In2AsP (P3m1) / a calculation of effective masses (r2SCAN on HSE06+D3's structure, without spin-orbit coupling) / effective hole mass mh* along the direction of smallest mass: 0.48 m_0 / maximum eigenvalue of the hole effective-mass tensor: 12.21 m_0 / vertical energy spacing from the valence band edge to the next band below: 0.00 eV / minimum energy separation to the next conduction band for states near the CBM: 0.33 eV / minimum VB1–VB2 splitting over states near the VBM: 0.00 eV / r2SCAN mean effective mass m* of the heavier carrier type: 0.71 m_0
SiSeS (Ima2, #46) / a calculation of effective masses (r2SCAN on HSE06's structure, without spin-orbit coupling) / effective hole mass mh* along the direction of smallest mass: 1.01 m_0 / maximum eigenvalue of the hole effective-mass tensor: 43.43 m_0 / valence-band DOS effective mass: 6.07 m_0 / vertical energy spacing from the valence band edge to the next band below: 1.14 eV / minimum VB1–VB2 splitting over states near the VBM: 0.95 eV
NaNbSe2 (P63/mmc, #194) / a calculation of effective masses (r2SCAN on HSE06's structure, without spin-orbit coupling) / effective hole mass mh* along the direction of smallest mass: 0.51 m_0 / maximum eigenvalue of the hole effective-mass tensor: 0.93 m_0 / vertical energy spacing from the valence band edge to the next band below: 0.90 eV / minimum energy separation to the next conduction band for states near the CBM: 0.59 eV / minimum VB1–VB2 splitting over states near the VBM: 0.57 eV / r2SCAN mean effective mass m* of the heavier carrier type: 0.73 m_0
CaHgO2 (R-3m, #166) / a calculation of effective masses (r2SCAN on HSE06's structure, without spin-orbit coupling) / effective hole mass mh* along the direction of smallest mass: 0.90 m_0 / maximum eigenvalue of the hole effective-mass tensor: 2.44 m_0 / vertical energy spacing from the valence band edge to the next band below: 0.00 eV / minimum energy separation to the next conduction band for states near the CBM: 3.55 eV / minimum VB1–VB2 splitting over states near the VBM: 0.00 eV
SrPbO3 (R-3) / a calculation of effective masses (r2SCAN on HSE06's structure, without spin-orbit coupling) / effective hole mass mh* along the direction of smallest mass: 3.88 m_0 / maximum eigenvalue of the hole effective-mass tensor: 5.12 m_0 / vertical energy spacing from the valence band edge to the next band below: 0.15 eV / minimum energy separation to the next conduction band for states near the CBM: 2.59 eV / minimum VB1–VB2 splitting over states near the VBM: 0.00 eV
CaCN2 (calcium cyanamide) (R-3m, #166) / a calculation of effective masses (r2SCAN on HSE06's structure, without spin-orbit coupling) / effective hole mass mh* along the direction of smallest mass: 0.60 m_0 / maximum eigenvalue of the hole effective-mass tensor: 1.72 m_0 / vertical energy spacing from the valence band edge to the next band below: 0.00 eV / minimum energy separation to the next conduction band for states near the CBM: 2.46 eV / minimum VB1–VB2 splitting over states near the VBM: 0.00 eV
ilmenite-type ZnSiO3 (R-3) / a calculation of effective masses (r2SCAN on HSE06's structure, without spin-orbit coupling) / effective hole mass mh* along the direction of smallest mass: 2.07 m_0 / maximum eigenvalue of the hole effective-mass tensor: 4.91 m_0 / vertical energy spacing from the valence band edge to the next band below: 0.16 eV / minimum energy separation to the next conduction band for states near the CBM: 3.17 eV / minimum VB1–VB2 splitting over states near the VBM: 0.00 eV
CuScTe2 (P3m1, #156) / a calculation of effective masses (r2SCAN on HSE06+D3's structure, without spin-orbit coupling) / effective hole mass mh* along the direction of smallest mass: 0.26 m_0 / maximum eigenvalue of the hole effective-mass tensor: 0.35 m_0 / vertical energy spacing from the valence band edge to the next band below: 0.00 eV / minimum energy separation to the next conduction band for states near the CBM: 1.20 eV / minimum VB1–VB2 splitting over states near the VBM: 0.00 eV / r2SCAN mean effective mass m* of the heavier carrier type: 0.60 m_0
Hg2AlPSe2 (Cc, #9) / a calculation of effective masses (r2SCAN on HSE06's structure, without spin-orbit coupling) / effective hole mass mh* along the direction of smallest mass: 0.33 m_0 / maximum eigenvalue of the hole effective-mass tensor: 6.37 m_0 / vertical energy spacing from the valence band edge to the next band below: 0.35 eV / minimum energy separation to the next conduction band for states near the CBM: 0.97 eV / minimum VB1–VB2 splitting over states near the VBM: 0.20 eV / r2SCAN mean effective mass m* of the heavier carrier type: 0.85 m_0
BaO (P63/mmc) / a calculation of effective masses (r2SCAN on HSE06's structure, without spin-orbit coupling) / effective hole mass mh* along the direction of smallest mass: 1.299 m_0 / maximum eigenvalue of the hole effective-mass tensor: 1.574 m_0 / vertical energy spacing from the valence band edge to the next band below: 0.26 eV
CuGe2N3 (Cmc21) / a calculation of effective masses (r2SCAN on HSE06's structure, without spin-orbit coupling) / effective hole mass mh* along the direction of smallest mass: 4.53 m_0 / maximum eigenvalue of the hole effective-mass tensor: 12.02 m_0 / vertical energy spacing from the valence band edge to the next band below: 0.17 eV / minimum same-k energy spacing from the lowest conduction band to the next near the conduction band minimum in r²SCAN: 2.33 eV / minimum VB1–VB2 splitting over states near the VBM: 0.01 eV
MgSb2O6 (magnesium antimonate) (P-31m, #162) / a calculation of effective masses (r2SCAN on HSE06's structure, without spin-orbit coupling) / effective hole mass mh* along the direction of smallest mass: 1.61 m_0 / maximum eigenvalue of the hole effective-mass tensor: 12.81 m_0 / vertical energy spacing from the valence band edge to the next band below: 0.66 eV / minimum energy separation to the next conduction band for states near the CBM: 3.37 eV / minimum VB1–VB2 splitting over states near the VBM: 0.02 eV
Li2SnTeO6 (R3, #146) / a calculation of effective masses (r2SCAN on HSE06's structure, without spin-orbit coupling) / effective hole mass mh* along the direction of smallest mass: 3.51 m_0 / maximum eigenvalue of the hole effective-mass tensor: 4.48 m_0 / vertical energy spacing from the valence band edge to the next band below: 0.16 eV / minimum same-k energy spacing from the lowest conduction band to the next near the conduction band minimum in r²SCAN: 4.74 eV / minimum VB1–VB2 splitting over states near the VBM: 0.00 eV
RbTlH2S2 (I4/m, #87) / a calculation of effective masses (r2SCAN on HSE06's structure, without spin-orbit coupling) / effective hole mass mh* along the direction of smallest mass: 1.08 m_0 / maximum eigenvalue of the hole effective-mass tensor: 2.23 m_0 / vertical energy spacing from the valence band edge to the next band below: 0.08 eV / minimum energy separation to the next conduction band for states near the CBM: 0.62 eV / minimum VB1–VB2 splitting over states near the VBM: 0.04 eV
InTe (indium monotelluride) (R-3m, #166) / a calculation of effective masses (r2SCAN on HSE06's structure, without spin-orbit coupling) / effective hole mass mh* along the direction of smallest mass: 0.165 m_0 / maximum eigenvalue of the hole effective-mass tensor: 1.591 m_0 / vertical energy spacing from the valence band edge to the next band below: 0.92 eV / average effective mass of the heavier carrier: 0.41 m_0 [expt.: InTe (tetragonal, I4/mcm): hole mass 0.26 m_e]
TlCuHfSe3 (Cmcm, #63) / a calculation of effective masses (r2SCAN on HSE06's structure, without spin-orbit coupling) / effective hole mass mh* along the direction of smallest mass: 0.24 m_0 / vertical energy spacing from the valence band edge to the next band below: 0.32 eV / minimum energy separation to the next conduction band for states near the CBM: 0.00 eV / minimum VB1–VB2 splitting over states near the VBM: 0.25 eV / r2SCAN mean effective mass m* of the heavier carrier type: 0.63 m_0